Simulation summary

HSE06 run on Li2MnSnSe4 [I-4, no. 82], (110)-plane biaxial strain: -1.5% finished: maximum site-projected spin moment = 4.457 μB
PBEsol run on ScInZnSe3 [P21/m, no. 11], (010)-oriented surface, film 7.8 angstroms in thickness finished: surface IP = 4.91 eV
r²SCAN run on MgCrRu2 [P4/mmm, no. 123] finished: hyperbolic spectral bandwidth Δ(ħω) = 0.00 eV, average interband ε₂ between 800 and 2500 nm = 39
r2SCAN+rVV10 run on BiTe2 [C2/m, no. 12], free-standing 2D crystal, 2L finished: cleavage energy = 0.44 J/m2
r²SCAN run on LaPd2Ga3 [P6/mmm], (10-11) surface, ending in half a plane of Pd over Ga finished: vacuum work function = 4.37 eV
r2SCAN with spin–orbit coupling run on As2Se2S [R-3m, no. 166] (remark: The undoped crystal's own electrons and holes change the coefficient by 10 μV/K or more up to 10¹⁸ per cm³ at 600 K and up to 10¹⁹ at 900 K, and the second set's often at heavier doping and lower temperature too. Those values hang on the gap, and on giving electrons and holes the same relaxation time. r2SCAN usually makes a gap too narrow. HSE06 gives these bands a gap of 0.80 eV) finished: Seebeck coefficient Sa of the undoped material at 300 K = -479 μV/K, Seebeck coefficient Sa of the undoped material at 600 K = -184 μV/K, Seebeck coefficient Sa of the undoped material at 900 K = -116 μV/K, thermopower S (undoped, c direction, 300 K) = 377 μV/K, thermopower S (undoped, c direction, 600 K) = 310 μV/K, thermopower S (undoped, c direction, 900 K) = 220 μV/K
HLE17 run on LuSc3O6 [R-3, no. 148] (remark: doubtful) finished: average electron effective mass = 1.82 mₑ
r2SCAN+rVV10 run on Fd-3m LuIr2(100) on R-3m Bi2Te2Se(0001) finished: shortest film–substrate distance = 2.62 angstrom, interfacial dipole energy = -0.789 eV
r2SCAN+U run on NaFe3(SO4)2(OH)6 [C2], neutral Na vacancy, Na-rich finished: defect formation enthalpy ΔHf = 5.20 eV
r2SCAN+rVV10 run on a-ZnO-GeO2 (28 mol% GeO2, balance ZnO) (remark: a learned potential made the glass; this method failed its lab check; its conductivities tend to be low) finished: kAF (T = 100 K) = 0.437 W m⁻¹ K⁻¹, kAF (T = 150 K) = 0.548 W m⁻¹ K⁻¹, kAF (T = 200 K) = 0.617 W m⁻¹ K⁻¹, kAF (T = 250 K) = 0.663 W m⁻¹ K⁻¹, kAF (T = 400 K) = 0.734 W m⁻¹ K⁻¹, kAF (T = 500 K) = 0.756 W m⁻¹ K⁻¹
r2SCAN+U run on Co3O4 [Fd-3m], neutral Co vacancy, site 8a at 0.12 0.12 0.12, Co-rich finished: total magnetic moment change ΔM = 1 μB
HSE06 run on Si, N substitutional neighboring an Al substitutional (remark: shallow levels aren't counted) finished: highest charge state in which the defect is stable = 0 e, minimum stable charge = -1 e
PBEsol against the same structure relaxed again run on Fe2P-type Pt2Ge [P-62m, no. 189], compare: structure finished: relative energy ΔE_PBEsol referenced to the lower-energy structure reported for the trial = 27 meV/atom
r2SCAN+rVV10 run on body-centered cubic Nb(111) on top of triclinic In4Sn3O12(001) finished: shortest film–substrate distance = 2.01 angstrom, interfacial dipole energy = -0.79 eV
r²SCAN run on ZrCoIrIn [F-43m, no. 216] (remark: metallic, and in good metals electrons carry most of the heat) finished: bulk modulus divided by modulus of rigidity = 2.34, longitudinal sound velocity vL = 4.88 km/s, transverse elastic wave velocity vt = 2.55 km/s, average speed of sound = 2.85 km/s, Debye temperature θD = 333 K, minimum lattice thermal conductivity κ_min = 0.85 W m⁻¹ K⁻¹
r²SCAN run on CoTeO4 [P21/c, no. 14] finished: enthalpy of formation = -1.16 eV/atom
OFR2 run on Mo2Al3 [I4/mmm, no. 139], (001)-plane biaxial strain: -2.4% (remark: doubtful) finished: E_strained − E_unstrained = 12.87 meV/atom
r²SCAN run on NiAsP [P21/c] finished: ε2^inter(3 eV) = 25, ε2^inter(5 eV) = 8.7
r2SCAN+rVV10 run on C17H11AuClN5Pt [Cmc21, no. 36] finished: calculated band gap = 1.51 eV
r2SCAN+rVV10 run on AgMg2GeTe4 [I-42m, no. 121] finished: cell volume per atom = 32.8 Å³ per atom
r2SCAN+rVV10 run on tetragonal Ti5Si4(001) on top of cubic BAs(100) (remark: this method failed a lab check: work of separation) finished: work of separation (WoS) = 3.49 J/m2
r2SCAN+rVV10 run on Ca2P2Se6 [R-3, no. 148] finished: electric field gradient Vzz at Ca = 0.007 ×10²¹ V/m², asymmetry parameter of the electric field gradient at Ca = 0.00, absolute value of the nuclear quadrupole coupling constant of calcium = 0.0066 MHz, highest nuclear quadrupole resonance frequency of calcium = 0.0014 MHz, electric field gradient Vzz at P = 0.058 ×10²¹ V/m², asymmetry parameter of the electric field gradient at P = 0.00
HSE06 run on hexagonal perovskite Ba5Ta4O15, +3% biaxial (0001) strain at constant perpendicular cell length finished: calculated direct band gap = 4.460 eV
r2SCAN+rVV10 run on hexagonal Tb(0001) on top of rhombohedral InSe(0001) finished: shortest film–substrate distance = 2.69 angstrom, interfacial dipole energy = -1.76 eV
PBEsol+DMFT run on L21 Co2FeAl finished: largest screened d-shell local moment in the paramagnetic phase = 2.568 μB, largest instantaneous d-shell moment m_inst = 2.778 μB
r2SCAN+rVV10 run on RbPuBrCl3 [C2/m, no. 12] finished: net spin moment = 0.83 μB per atom
r²SCAN run on Nd2Fe15Al2 [R-3m, no. 166] (remark: 4f moments left out) finished: logarithmic derivative of the magnetic moment with respect to volume = 0.64, bulk modulus = 117 GPa
r²SCAN run on TlPuSbO6 [Cm] finished: ΔE_hull = 135 meV/atom, cohesive energy Ec = 4.66 eV/atom, mass per unit volume = 7.09 g/cm3, heat of formation with spin-orbit effects included = -1.915 eV/atom
r2SCAN+rVV10 with HSE06 band edges run on defect chalcopyrite ZnAl2Se4(100)/cubic Ge(100) junction finished: ΔEv (film relative to the substrate) = -1.66 eV, ΔEc (film relative to the substrate) = 0.899 eV
r²SCAN run on Sr2Pd6InGe [C2/m, no. 12] (remark: metallic, and in good metals electrons carry most of the heat) finished: bulk modulus divided by modulus of rigidity = 2.54, longitudinal sound velocity vL = 3.78 km/s, transverse elastic wave velocity vt = 1.92 km/s, average speed of sound = 2.15 km/s, Debye temperature θD = 229 K, minimum lattice thermal conductivity κ_min = 0.54 W m⁻¹ K⁻¹
r2SCAN+U run on AgNiCoF6 [C2/c, no. 15] finished: electric field gradient Vzz at Ag = 1.51 ×10²¹ V/m², asymmetry parameter of the electric field gradient at Ag = 0.90, electric field gradient Vzz at Ni = 0.56 ×10²¹ V/m², asymmetry parameter of the electric field gradient at Ni = 0.35, absolute value of the nuclear quadrupole coupling constant of nickel = 2.21 MHz, highest nuclear quadrupole resonance frequency of nickel = 1.13 MHz
r²SCAN run on CoNiPd4 [Cmmm, no. 65] finished: color coordinate L* = 86, CIE a* = -1, yellowness (b*) = 4, chroma C* = 4